Task: estimate the DFT (PBEsol) result for V4N2PAs (P-6m2).
Answer: D(E) averaged from about 0.2 eV below to about 0.2 eV above EF 0.670 states/eV per atom, Hill shear modulus 109.2 GPa, E_Hill 283.4 GPa, elastic stiffness coefficient c11 353.2 GPa, elastic stiffness coefficient c12 146.3 GPa and elastic stiffness coefficient c13 181.3 GPa

Q: What does hybrid DFT (HSE06) give for nitrogen at the oxygen position in a-TeO2 (remark: this method failed its lab check; a learned potential made the glass)?
A: The standard deviation of the (+1/0) charge transition level above the VBM across sites is 0.11 eV, the standard deviation of the (0/-1) charge transition level above the VBM across sites is 0.21 eV and the standard deviation of the (+1/-1) charge transition level above the VBM across sites is 0.14 eV.

Task: estimate the DFT (r2SCAN) result for AlFe2Si (P4/mmm).
Answer: 3d-projected electron count per Fe site in the occupied bands 7.2, occupied Fe 3d band center relative to the Fermi level -1.59 eV, 3p-projected electron count per Al site in the occupied bands 2.3, occupied Al 3p band center relative to the Fermi level -4.27 eV, 3p-projected electron count per Si site in the occupied bands 2.8 and occupied Si 3p band center relative to the Fermi level -4.97 eV

Q: What does hybrid DFT (HSE06) give for Ba2Co2CsF11 (I-4m2)?
A: The calculated energy band gap is 4.1 eV.

Q: What does DFT (r2SCAN) give for GaO3Sc (R-3)?
A: The average longitudinal optical (LO) phonon energy is 83 meV.

Q: What does r²SCAN+rVV10 give for InOY3 (Pm-3m)?
A: The volume is 21 A^3/atom.

Q: What does DFT (r2SCAN) give for Fe4Si(100) surface (I4/m)?
A: The work function φ is 4.1 eV.

Task: estimate the r²SCAN with HSE06 band edges result for O vacancy in Mg3ZnO4 (Pm-3m) (site 3d at 0.5 0 0) (remark: further charges may be stable).
Answer: unpaired-spin count for q = +2 0.00, unpaired-spin count for q = +1 1 and unpaired-spin count for q = 0 0.00

Q: What does r²SCAN+rVV10 give for Cl6InLiTh (P-31c)?
A: The distance to the convex hull is 63 meV/atom, the cohesive energy is 4.13 eV per atom, the density is 3.48 g/cc and the SOC-corrected formation energy is -2.078 eV per atom.

Q: What does r²SCAN+U give for CrF6W (R-3) (remark: without LO-TO splitting)?
A: The maximum zone-center phonon frequency (no LO-TO splitting) is 627 cm⁻¹.

Task: estimate the DFT (r2SCAN) result for Ca2Pd4InSb3 (P-4m2).
Answer: G 18.6 GPa, elastic modulus (E) 52.1 GPa, Poisson's ratio (μ) 0.40, density 7.37 g/cc, bulk modulus (K) 82.7 GPa and AU 0.36

Q: What does DFT (r2SCAN) give for Ag2Mg2Sr (I4/mmm)?
A: The real dielectric function ε1(633 nm) is -16 and the ε″(633 nm) is 5.2.